At the r²SCAN+D3(BJ) level, Ta6Te3S (Amm2, #38) shows a cell volume V of 428.7 Å³, a number of formula units Z of 2 and a volume per atom of 21.44 Å³. At the SOGGA11 level, Pd9InSb2 (P-3m1, #164) shows a cell volume V of 198.9 Å³, a number of formula units Z of 1 and a volume per atom of 16.58 Å³. According to GGA-PBEsol, Mo2As2O (R-3m, #166) has a cell volume V (hexagonal axes, Z = 3) of 293.2 Å³. According to MACE-MPA-0+D3(BJ) (machine-learned potential), CaZrP2O8 (C2/m) has a cell volume V (24 atoms) of 319.3 Å³. According to r²SCAN, AlGa11 (Cm, #8) has a cell volume V of 522.9 Å³, a number of formula units Z of 2 and a volume per atom of 21.79 Å³. According to GGA-PBEsol, PbTi2SnO6 (P4/mmm) has a cell volume V of 119.9 Å³ and a number of formula units Z of 1. According to GGA-PBE, strontium titanium trioxide (R3m, #160) has a cell volume V (hexagonal axes, 15 atoms) of 185.1 Å³ and a volume per atom of 12.34 Å³. At the GGA-PBEsol level, FrKCuAuTe2 (P3m1, #156) shows a cell volume V of 194.1 Å³ and a number of formula units Z of 1. At the GGA-PBEsol level, ScTaO4 (P-4m2) shows a cell volume V (6 atoms) of 62.31 Å³ and a volume per atom of 10.38 Å³. At the PET-OMAD-S (machine-learned potential) level, AlMo (Cmmm) shows a cell volume V (4 atoms) of 59.56 Å³ and a volume per atom of 14.89 Å³. According to r²SCAN+rVV10, Ba3Al2Ge3 (Cmcm, #63) has a cell volume V (32 atoms) of 908.2 Å³. At the GGA-PBEsol level, rock salt gallium(III) antimonide shows a cell volume V (8 atoms) of 184.8 Å³. According to r²SCAN+rVV10, Mn2WAl (Fm-3m) has a cell volume V of 226.2 Å³, a number of atoms in the cell of 16 and a volume per atom of 14.14 Å³. At the r²SCAN level, Mn9Co8CuAl18 (C2/m, #12) shows a cell volume V (72 atoms) of 904.3 Å³ and a volume per atom of 12.56 Å³. At the GGA-PBEsol level, ZnSe (Fm-3m) shows a cell volume V (8 atoms) of 146.4 Å³. According to GGA-PBEsol, SnGe3Te4 (Cm) has a cell volume V of 435.8 Å³, a number of formula units Z of 2 and a volume per atom of 27.24 Å³.